We ran r2SCAN+rVV10 on Ga4GeSb2Te(001) (I-42m) (a half-occupied layer of Ga termination above 2 Sb, from the bulk band edges) and found that its surface ionization energy is 4.50 eV. We ran DFT (r2SCAN) on the (10-14) surface of K2BrCl (R-3m) and found that its surface ionization energy is 6.20 eV. When Ba4Cu2O7(001) (P21/c) (O termination above Ba, O and Cu, from the bulk band edges) is calculated with hybrid DFT (HSE06), the surface ionization energy is 4.87 eV. When the (001) surface of LiGaAs2O7 (C2) (ending in half a plane of LiGa over O, from the bulk band edges) is calculated with hybrid DFT (HSE06), the surface ionization energy is 9.76 eV.